Calculated properties

ZrNb3B4 in Pmm2, no. 25
functional: DFT (r2SCAN)
shear modulus: 189 GPa
Young's modulus: 450 GPa
Poisson ratio: 0.19
density: 7.20 g/cm³
hydrostatic bulk modulus: 243 GPa
universal anisotropy index: 0.11